| formula | space group | functional | remark | result |
|---|---|---|---|---|
| Mn2FeGe5 | P-4n2 | r2SCAN | - | unit cell volume 463.0 Å³; number of atoms in the cell 32 |
| NbRhSn | F-43m, no. 216 | r2SCAN+rVV10 | - | volume of the unit cell 232.8 Å³; number of atoms in the cell 12 |
| Co5NiSi3 | Amm2, no. 38 | PBEsol | - | unit cell volume (Z = 2) 196.0 Å³; volume per atom 10.89 Å³ |
| CuPO2 | P4mm, no. 99 | PBEsol | - | volume of the unit cell (4 atoms) 41.44 Å³ |
| Nb2Se5 | I4/mmm, no. 139 | GFN1-xTB (tight binding) | doubtful: it relaxed to a cell whose proportions differ from the given one's by over 8% | unit cell volume (Z = 2) 522.8 Å³ |
| LiTlHfF6 | P312 | r2SCAN | - | unit cell volume (9 atoms) 152.7 Å³ |
| Pb2AuTaO6 | Fm-3m | SevenNet-l3i5 (machine-learned potential) | - | unit cell volume (Z = 4) 575.3 Å³ |
| ScAgP2Se6 | P-31c, no. 163 | MACE-MPA-0+D3(BJ) (machine-learned potential) | - | cell volume (Z = 2) 465.4 Å³; volume per atom 23.27 Å³ |
| Na2LaLuS4 | C2/m, no. 12 | MACE-MPA-0 (machine-learned potential) | - | unit cell volume (16 atoms) 384.0 Å³ |
| ZrNbN2 | C2/m | AM05 | - | conventional cell volume (Z = 4) 177.8 Å³ |
| WTa | Fd-3m, no. 227 | PBEsol | - | cell volume V 263.7 Å³; number of formula units Z 8 |
| Na5AuO2Te | P4/mmm, no. 123 | PBEsol | - | unit cell volume 192.0 Å³; number of formula units Z 1; volume per atom 21.33 Å³ |
| In5AlN3Sb3 | Amm2 | PBEsol | - | volume of the conventional unit cell 488.2 Å³; number of formula units Z 2; volume per atom 20.34 Å³ |
| YPd2Ga3 | Cmcm, no. 63 | r2SCAN | - | volume of the conventional unit cell (24 atoms) 425.5 Å³ |
| L10 TaIr | - | r2SCAN | - | unit cell volume (2 atoms) 31.66 Å³ |
| Al2B3N5 | R3m, no. 160 | r2SCAN | - | volume of the conventional unit cell (hexagonal axes) 230.3 Å³; number of atoms in the cell 30; volume per atom 7.678 Å³ |
| Al2PSb | P-4m2, no. 115 | r2SCAN+D3(BJ) | - | unit-cell volume (4 atoms) 97.35 Å³ |
| Ti3Mo | Fm-3m, no. 225 | r2SCAN | - | unit cell volume (Z = 4) 264.5 Å³ |
| TlScF6 | R-3, no. 148 | HSE06 | doubtful: it relaxed to a cell whose proportions differ from the given one's by over 8% | unit cell volume (hexagonal axes, Z = 3) 413.4 Å³ |
| RuNiAl | P3m1 | r2SCAN | doubtful | conventional cell volume (6 atoms) 78.28 Å³; volume per atom 13.05 Å³ |
| 3C-SiC | F-43m, no. 216 | r2SCAN | - | cell volume 82.61 Å³; number of atoms in the cell 8 |
| Th2Cd | I4/mcm, no. 140 | r2SCAN+rVV10 | - | conventional cell volume (Z = 4) 351.1 Å³ |
| Ag2HgGeS2Se2 | P1, no. 1 | PBEsol | - | conventional cell volume 191.8 Å³; number of formula units Z 1 |
| rh-In2O3 | - | PBEsol | - | unit cell volume (hexagonal axes) 383.5 Å³; number of atoms in the cell 30; volume per atom 12.78 Å³ |
| Hg2SSe | Cm, no. 8 | Stillinger-Weber (force field) | - | cell volume 425.2 Å³; number of formula units Z 4 |
| Rb2PtF6 | Fm-3m, no. 225 | CHGNet 0.3.0 (machine-learned potential) | - | volume of the unit cell 679.8 Å³; number of formula units Z 4 |
| K2NaSbSe2S2 | Fmm2, no. 42 | r2SCAN+rVV10 | - | unit cell volume 884.5 Å³; number of atoms in the cell 32 |
| Y2SiGe | Amm2 | WC | - | conventional cell volume 173.2 Å³; number of formula units Z 2; volume per atom 21.65 Å³ |
| Be5Pt | F-43m, no. 216 | CHGNet 0.3.0 (machine-learned potential) | - | unit cell volume (Z = 4) 214.1 Å³ |
| rock-salt BaSe | Fm-3m, no. 225 | PBEsol | - | cell volume V (Z = 4) 283.0 Å³ |
| CaCu2Pt3 | Cmmm, no. 65 | revPBE | - | unit cell volume (Z = 2) 211.0 Å³ |
| PaTiBr6 | C2/m, no. 12 | r2SCAN+U+rVV10 | - | cell volume V (16 atoms) 510.4 Å³ |